Simulation summary

A (0001) film of Co (about 10 Å thick, with Fe for the outermost Co) was studied in PBEsol+DMFT, where its γ equals 19.24 mJ/(mol K²).
Within r2SCAN meta-GGA, orthorhombic W2B3 [Imm2, orthorhombic] is found to have a distance to the convex hull of 73 meV/atom, a cohesive energy of the solid of 7.20 eV per atom, a density of states at the Fermi level of 0.25 per eV per atom, an unrenormalized Sommerfeld coefficient γ0 of 2.95 mJ/(mol K²), a mass per unit volume of 13.7 g/cm^3 and a ΔHf (incl. SOC) of -0.275 eV per atom.
Within r²SCAN+rVV10, triclinic BaAu2SnSeS3 [P1, triclinic] is found to have a CV at 50 K of 88.0 J/(mol K), a CV at 100 K of 134.4 J/(mol K), a CV at 200 K of 174.4 J/(mol K), a CV at 298 K of 187.2 J/(mol K), a CV at 600 K of 196.0 J/(mol K) and a CV at 1000 K of 198.4 J/(mol K).
amorphous Si81Zr19 oxynitride with 65% N was studied in r²SCAN+rVV10 (remark: a learned potential made the glass), where its S_vib at T = 300 K equals 1.52 k_B per atom and its zero-point energy (ZPE) equals 102 meV/atom.
Within r²SCAN, harmonic, hexagonal Ag3Al [P63/mmc, hexagonal] is found to have a r2SCAN upper-to-lower edge frequency ratio of the lowest phonon band gap (1 if no gap) of 1.038, a r2SCAN zero-point vibrational energy of 23.7 meV/atom and an entropy of lattice vibrations at 298 K at the r2SCAN level of 159.6 J/(mol K).
tetragonal Sc2NbCu [P4/mmm, tetragonal] was studied in r2SCAN meta-GGA, where its distance to the convex hull equals 114 meV/atom, its cohesive energy of the solid equals 4.64 eV per atom, its density of states at the Fermi level equals 0.77 per eV per atom, its unrenormalized Sommerfeld coefficient γ0 equals 7.28 mJ/(mol K²) and its mass per unit volume equals 5.48 g/cm^3.
Na2CuZrO4 [C2/m] was studied in a learned potential, harmonic, at constant volume, without any electrons' part, on a structure that the potential relaxed and DFT didn't, where its constant-volume heat capacity CV at 298 K (MLIP, harmonic approximation) equals 162.4 J/(mol K).
Ba3Zn2Ga4 [C2/m] was studied in r2SCAN meta-GGA, where its distance to the convex hull equals 37 meV/atom, its cohesive energy of the solid equals 2.70 eV per atom, its density of states at the Fermi level equals 0.42 per eV per atom, its unrenormalized Sommerfeld coefficient γ0 equals 8.91 mJ/(mol K²) and its mass per unit volume equals 5.51 g/cm^3.
tetragonal TiNbRu2 [P4/mmm, tetragonal] was studied in r2SCAN meta-GGA, where its distance to the convex hull equals 29 meV/atom, its cohesive energy of the solid equals 6.47 eV per atom, its density of states at the Fermi level equals 0.71 per eV per atom, its unrenormalized Sommerfeld coefficient γ0 equals 6.72 mJ/(mol K²) and its mass per unit volume equals 9.46 g/cm^3.
non-crystalline InGeSbSe (atomic ratio In:Ge:Sb:Se = 19:13:19:49) was studied in r²SCAN+rVV10 (remark: a learned potential made the glass), where its S_vib at T = 300 K equals 5.23 k_B per atom and its zero-point energy (ZPE) equals 22.8 meV/atom.
tetragonal BaRhGe3 [I4mm, tetragonal] was studied in r2SCAN meta-GGA, where its distance to the convex hull equals 11 meV/atom, its cohesive energy of the solid equals 4.41 eV per atom, its density of states at the Fermi level equals 0.35 per eV per atom, its unrenormalized Sommerfeld coefficient γ0 equals 4.15 mJ/(mol K²) and its mass per unit volume equals 7.17 g/cm^3.
tetragonal MnCo2Al2Ga2 [P4mm, tetragonal] (1 + 1 superlattice) was studied in PBEsol+DMFT, where its γ equals 36.512 mJ/(mol K²).
a-ZrB (atomic ratio Zr:B = 62:38) was studied in r2SCAN meta-GGA (remark: a learned potential made the glass), where its density of states at the Fermi level equals 0.65 per eV per atom and its band-structure Sommerfeld coefficient γ_band equals 1.8 ×10⁻⁴ k_B/K per atom.
Within r²SCAN+U+rVV10, monoclinic Ag2PbMnBr8 [P2/m, monoclinic] is found to have a distance to the convex hull of 48 meV/atom, a density of states at the Fermi level of 0.58 per eV per atom, an unrenormalized Sommerfeld coefficient γ0 of 16.4 mJ/(mol K²), a mass per unit volume of 5.42 g/cm^3 and a ΔHf (incl. SOC) of -0.663 eV per atom.
Within a learned potential, harmonic, on a structure that the potential relaxed and DFT didn't, orthorhombic Zr3SeS5 [Pnma, orthorhombic] is found to have an upper edge divided by lower edge of the lowest-frequency gap in the phonon spectrum computed with a machine-learning force field (1 without a gap) of 1, a MLIP zero-point energy E_ZPE of 38.5 meV/atom and a vibrational contribution to the entropy at T = 298 K (ML potential) of 266.4 J/(mol K).
Within PBEsol+DMFT, hexagonal Nb4GaC2P [P-6m2, hexagonal] (at 4.5 GPa) is found to have a γ of 7.552 mJ/(mol K²).
monoclinic C6H6Li2O6 [C2/m, monoclinic] was studied in r²SCAN+rVV10, where its CV at 50 K equals 34 J/(mol K), its CV at 100 K equals 88 J/(mol K), its CV at 200 K equals 176 J/(mol K), its CV at 298 K equals 240 J/(mol K), its CV at 600 K equals 350 J/(mol K) and its CV at 1000 K equals 412 J/(mol K).
orthorhombic V5As [Cmmm, orthorhombic] was studied in r2SCAN meta-GGA, where its distance to the convex hull equals 74 meV/atom, its cohesive energy of the solid equals 4.65 eV per atom, its density of states at the Fermi level equals 0.55 per eV per atom, its unrenormalized Sommerfeld coefficient γ0 equals 7.74 mJ/(mol K²) and its mass per unit volume equals 6.86 g/cm^3.
Within r2SCAN meta-GGA, monoclinic InB5O8(OH)2 [C2, monoclinic] is found to have a CV at 50 K of 14 J/(mol K), a CV at 100 K of 54 J/(mol K), a CV at 200 K of 135 J/(mol K), a CV at 298 K of 209 J/(mol K), a CV at 600 K of 340 J/(mol K) and a CV at 1000 K of 400 J/(mol K).
Within PBEsol+DMFT, the (110) surface of Sc5Co4Ga [P4/mmm] (4.4 Å film) is found to have a γ of 38.16 mJ/(mol K²).
Within r2SCAN meta-GGA, tetragonal ZrZnIn2 [P4/mmm, tetragonal] is found to have a distance to the convex hull of 7 meV/atom, a cohesive energy of the solid of 3.34 eV per atom, a density of states at the Fermi level of 0.25 per eV per atom, an unrenormalized Sommerfeld coefficient γ0 of 2.36 mJ/(mol K²) and a mass per unit volume of 8.02 g/cm^3.
Within r²SCAN+rVV10, harmonic, Hf12Ti8Be2Ga5Sb9 [P-62m] (element: Sb) is found to have a high-to-low edge ratio of the lowest-lying vibrational band gap at the r2SCAN level (1 if no gap opens) of 1.63, a r2SCAN zero-point vibrational energy of 33.5 meV/atom, an entropy of lattice vibrations at 298 K at the r2SCAN level of 1184 J/(mol K), an average vibrational frequency of Sb (r2SCAN) of 151 cm-1, a mean force constant of Sb (r2SCAN) of 181 N/m and a r2SCAN rms vibrational amplitude of Sb per Cartesian direction at 0 K of 0.0326 angstrom.
orthorhombic Cr5Co6Ru [Cmmm, orthorhombic] was studied in r2SCAN meta-GGA, where its distance to the convex hull equals 181 meV/atom, its cohesive energy of the solid equals 4.16 eV per atom, its density of states at the Fermi level equals 0.56 per eV per atom, its unrenormalized Sommerfeld coefficient γ0 equals 16.0 mJ/(mol K²) and its mass per unit volume equals 8.44 g/cm^3.
monoclinic Ag2ZnAl [Cm, monoclinic] was studied in r2SCAN meta-GGA, where its distance to the convex hull equals 11 meV/atom, its cohesive energy of the solid equals 2.74 eV per atom, its density of states at the Fermi level equals 0.22 per eV per atom, its unrenormalized Sommerfeld coefficient γ0 equals 2.08 mJ/(mol K²) and its mass per unit volume equals 8.04 g/cm^3.